Computed values

Q: What does WC give for Sr$_4$NiPtZn$_2$N$_2$ (I4/mmm)?
A: The volume of the unit cell is 413.3 Å³, the number of atoms in the cell is 20 and the volume per atom is 20.67 Å³.

Q: What does SevenNet-l3i5+D3(BJ) (machine-learned potential) give for Ge$_2$S$_3$H$_2$ (R$\bar{3}$) (remark: doubtful: it relaxed to a cell whose proportions differ from the given one's by over 8%)?
A: The volume of the conventional unit cell (hexagonal axes) is 1664 Å³ and the number of atoms in the cell is 84.

Task: estimate the PBEsol result for ScPt (R$\bar{3}$m).
Answer: cell volume (hexagonal axes, 6 atoms) 104.1 Å³ and volume per atom 17.34 Å³

Task: estimate the LDA result for CdAsS$_2$Br (C2/m).
Answer: cell volume 436.6 Å³ and number of atoms in the cell 20

Q: What does EAM (force field) give for MgPtPdAu (Pmmm) (remark: doubtful: it relaxed to a cell whose proportions differ from the given one's by over 8%)?
A: The unit cell volume (Z = 1) is 66.01 Å³.

Q: What does r2SCAN give for CsTaV$_2$O$_8$ (P2$_1$/m)?
A: The conventional cell volume is 822.2 Å³ and the number of atoms in the cell is 48.

Task: estimate the r2SCAN result for Cd$_3$ZnSe$_2$Te$_2$ (P3m1).
Answer: unit cell volume 243.1 Å³ and number of atoms in the cell 8

Q: What does SevenNet-0 (machine-learned potential) give for V$_3$P (Pm$\bar{3}$n)?
A: The unit cell volume is 100.1 Å³ and the number of formula units Z is 2.

Task: estimate the PBE+D3 result for LiInPCl (R3m).
Answer: unit cell volume (hexagonal axes) 290.9 Å³, number of atoms in the cell 12 and volume per atom 24.24 Å³

Q: What does r2SCAN give for ScPtP (P$\bar{6}$2m)?
A: The unit cell volume is 143.0 Å³ and the number of formula units Z is 3.

Q: What does HSE06 give for Nb$_2$WVC$_4$ (Cm)?
A: The conventional cell volume is 168.8 Å³ and the number of formula units Z is 2.

Task: estimate the HSE06 result for MnSiO$_3$ (R$\bar{3}$).
Answer: conventional cell volume (hexagonal axes, Z = 6) 283.5 Å³

Q: What does HSE06 give for CdZnPbSe4 (I-4)?
A: The volume of the unit cell is 399.2 Å³ and the number of atoms in the cell is 14.

Task: estimate the PBE result for Cr$_2$Co$_4$GeSi (P4/mmm).
Answer: unit cell volume (8 atoms) 91.92 Å³

Q: What does rVV10 give for C7H3IN4 (P21)?
A: The unit cell volume is 387.8 Å³ and the number of atoms in the cell is 30.

Q: What does PBEsol give for BaCrS$_2$ (P4/nmm)?
A: The volume of the conventional unit cell is 184.6 Å³, the number of formula units Z is 2 and the volume per atom is 23.07 Å³.

Q: What does SCAN+rVV10 give for HfPd5 (Cmmm)?
A: The unit cell volume is 182.6 Å³ and the number of atoms in the cell is 12.

Q: What does r2SCAN give for PtNiCu3Al5 (P4mm)?
A: The conventional cell volume (10 atoms) is 129.6 Å³.

Task: estimate the PBEsol result for Na$_2$AuCoO$_4$ (Pm).
Answer: cell volume V (Z = 1) 111.7 Å³

Q: What does LDA give for LiNbOsPb (F$\bar{4}$3m)?
A: The unit-cell volume is 252.9 Å³ and the number of atoms in the cell is 16.

Task: estimate the r2SCAN+rVV10 result for La$_2$CrVO$_6$ (P2$_1$/c).
Answer: volume of the conventional unit cell 235.6 Å³ and number of formula units Z 2

Q: What does r2SCAN+rVV10 give for HfSiTe4 (Cmc21)?
A: The cell volume (Z = 4) is 696.2 Å³.

Task: estimate the r2SCAN result for Pd$_{13}$Te$_2$ (P$\bar{1}$).
Answer: cell volume (Z = 1) 238.0 Å³

Task: estimate the LDA result for KCN (Pnma).
Answer: volume of the conventional unit cell 422.0 Å³, number of atoms in the cell 12 and volume per atom 35.16 Å³

Q: What does SevenNet-l3i5 (machine-learned potential) give for Pb$_3$Si (Pmma) (remark: doubtful: it relaxed to a cell whose proportions differ from the given one's by over 8%)?
A: The volume of the unit cell is 298.3 Å³, the number of formula units Z is 2 and the volume per atom is 37.29 Å³.

Task: estimate the r2SCAN result for Mn3Ga (Pmm2).
Answer: unit cell volume (Z = 1) 58.90 Å³

Task: estimate the PET-MAD-S 1.6 (machine-learned potential) result for ZrPtGe (P4$_2$/mmc).
Answer: volume of the unit cell 121.1 Å³ and number of formula units Z 2

Q: What does PBEsol give for Ca2LaAlO (P4/mmm)?
A: The volume of the unit cell is 114.4 Å³ and the number of formula units Z is 1.

Task: estimate the MACE-MPA-0 (machine-learned potential) result for Pt$_8$CuAg (P4/m).
Answer: volume of the conventional unit cell (10 atoms) 154.1 Å³

Task: estimate the r2SCAN result for CoPt3Ni4 (C2/m).
Answer: unit cell volume 204.0 Å³, number of atoms in the cell 16 and volume per atom 12.75 Å³

Task: estimate the r2SCAN result for Zr$_3$B$_4$ (Immm).
Answer: unit cell volume (14 atoms) 169.9 Å³

Task: estimate the HSE06 result for CdBe2Se3 (Cc).
Answer: unit cell volume 488.5 Å³, number of formula units Z 4 and volume per atom 20.35 Å³